First-principles data

With DFT (r2SCAN), we obtain for a neutral O vacancy in Ti3SnO7 (P21/m) (site 2e at 0.34 0.25 0.45, O-rich) (remark: Another defect let the crystal relax to a form that is 3 meV per atom lower, so the crystal is unstable at 0 K) a defect formation energy (no ionic relaxation) of 4.87 eV and a variation of the total magnetic moment of 0.0 μ_B.

With DFT (r2SCAN), we obtain for a neutral Sr vacancy in Ba2SrCu3F14 (C2/c) (Sr-rich) a defect formation energy (no ionic relaxation) of 12.91 eV.

With DFT (r2SCAN), we obtain for a neutral V_Sc center in SrSc2S4 (Pnma) (Wyckoff position 4c at (0.06, 0.25, 0.39), Sc-rich limit) a defect formation energy (no ionic relaxation) of 9.82 eV.

With r²SCAN+rVV10, we obtain for a neutral Te vacancy in Mg3MnTe4 (P-4m2) (site 2g at 0 0.5 0.13, Te-rich) a defect formation energy (no ionic relaxation) of 4.47 eV and a variation of the total magnetic moment of 0.0 μ_B.

With DFT (r2SCAN), we obtain for a neutral V_O center in Ga2GeO5 (Pnnm) (4g (0.1, 0.6, 0), oxygen-rich growth) a defect formation energy (no ionic relaxation) of 4.79 eV and a variation of the total magnetic moment of 0.0 μ_B.

With DFT (r2SCAN), we obtain for a neutral V_Ir center in CaIrO3 (Pnma) (Ir-rich limit) a defect formation energy (no ionic relaxation) of 4.35 eV and a variation of the total magnetic moment of 3.4 μ_B.

Calculations on a neutral V_Sb center in bcc Sb (Sb-rich limit) with r²SCAN+rVV10 yield a defect formation energy (no ionic relaxation) of -0.27 eV.

With r²SCAN+rVV10, we obtain for a neutral V_Bi center in Ca2MgZnBi4 (I-4m2) (4f site (0, 0.5, 0.5), under Bi-rich conditions) a defect formation energy (no ionic relaxation) of 0.94 eV.

Calculations on a neutral V_Al center in aluminogermanate sodalite Li4Al3Ge3O12I (Al-rich limit) with DFT (r2SCAN) yield a defect formation energy (no ionic relaxation) of 14.17 eV.

With DFT (r2SCAN), we obtain for a neutral V_Ca center in CaAg9In2 (R-3m) (Ca-rich limit) a defect formation energy (no ionic relaxation) of 2.60 eV and a variation of the total magnetic moment of 0.0 μ_B.

With DFT (r2SCAN), we obtain for a neutral V_Y center in perovskite YGaO3 (Pnma) (Y-rich limit) a defect formation energy (no ionic relaxation) of 15.57 eV and a variation of the total magnetic moment of 1 μ_B.

Calculations on a neutral V_Sb center in CuAu-ordered InGaSb2 (Sb-rich limit) with r²SCAN+rVV10 yield a defect formation energy (no ionic relaxation) of 3.13 eV.